Computed values

SnPtS2Se2 [C2/m, #12] by PBE+D3(BJ) → unit-cell volume (Z = 2) 254.9 Å³
TaCr2Ga [P4/mmm, #123] by PET-OMat-S (machine-learned potential) → unit-cell volume (Z = 1) 57.14 Å³
NaSe2 (sodium tetraselenide) [I-42d, #122] by r2SCAN+rVV10 → cell volume V 1237 Å³, number of atoms in the cell 48
Co3NiSi8 [Pm-3m] by PBE → cell volume (Z = 1) 155.9 Å³
Mn2CoAl3 [P4/mmm, #123] by PBEsol → unit-cell volume 73.44 Å³, number of atoms in the cell 6, volume per atom 12.24 Å³
ScPt3Ge [P4mm, #99] by HISS → unit cell volume (Z = 1) 89.52 Å³
SnGe8Si3 [P3m1, #156] by LDA → unit-cell volume 269.3 Å³, number of formula units Z 1
Ba2VS4 [I4/mmm, #139] by MACE-MPA-0 (machine-learned potential) → unit-cell volume 348.5 Å³, number of formula units Z 2, volume per atom 24.89 Å³